Simulation summary

- PtSn4 [P3121]: PET-OMat-S (machine-learned potential) conventional cell volume (Z = 3) 378.5 Å³